DFT results

wolframite-type scandium orthotantalate; r²SCANh, of the electrons alone, at long wavelengths; linear birefringence: 0.094; refractive index (RI): 2.103